First-principles data

compound	space group	theory	remark	magnetic moment per formula unit [μB]
NbS3	P21/m, no. 11	rev-vdW-DF2	-	0.00
ScRhSe	F-43m, no. 216	r2SCAN meta-GGA	-	0.00
CuAuAl2Te4	I-4, no. 82	r2SCAN meta-GGA	-	0.00
Ba2CeTaO6	Fm-3m, no. 225	r2SCAN meta-GGA	-	1.0
Pt4Co2PdNi	Amm2, no. 38	HSE06 hybrid DFT	another spin order may be lower	7.61
Mn2Rh5CuB2	P4/mbm, no. 127	r2SCAN meta-GGA	-	0.00
Li3CuSi	P-6m2	r²SCAN+rVV10	-	0.34
Au3Br2	Cmcm, no. 63	r²SCAN+D4	-	0.00
LiBaP	P63/mmc, no. 194	GGA-PBE	-	0.00
Zr2VPtN	P4/mmm, no. 123	r2SCAN meta-GGA	-	0.00
Zn3TeSe2	P3m1	r²SCAN+rVV10	-	0.00
Ni3Ge	I4/mmm	r2SCAN meta-GGA	the magnetic order is undecided	0.67
chalcopyrite CuAlS2	-	r2SCAN meta-GGA	-	0.00
Ag2BaS2	P-3m1, no. 164	r2SCAN meta-GGA	-	0.00
LiPtRhO4	P4122, no. 91	r2SCAN meta-GGA	-	0.00
Na3LaI3Br3	P21/c	r²SCAN+rVV10	-	0.00